Calculated properties

Calculations on Ba3SrZn3Br14 [P31m] with PBEsol yield a volume of the unit cell (21 atoms) of 615.5 Å³.
With PBEsol, we obtain for CoGe [R-3m] a volume of the unit cell (hexagonal axes, 6 atoms) of 71.74 Å³ and a volume per atom of 11.96 Å³.
Calculations on Li2CuSi [#216] with r2SCAN yield a volume of the unit cell (Z = 4) of 195.8 Å³ and a volume per atom of 12.24 Å³.
With r2SCAN, we obtain for YScS2 [#166] a volume of the unit cell (hexagonal axes) of 232.4 Å³ and a number of atoms in the cell of 12.
With SevenNet-0 (machine-learned potential), we obtain for La2S2Te [#69] a volume of the unit cell of 612.2 Å³, a number of atoms in the cell of 20 and a volume per atom of 30.61 Å³.
With r2SCAN, we obtain for Ca2InSn2 [P4/mnc] a volume of the unit cell (Z = 4) of 576.8 Å³.
With r2SCAN, we obtain for Ag2CrO2 [#164] a volume of the unit cell of 65.15 Å³ and a number of formula units Z of 1.
Calculations on CdHgTe2 [R3m] with LDA yield a volume of the unit cell (hexagonal axes) of 402.0 Å³ and a number of atoms in the cell of 12.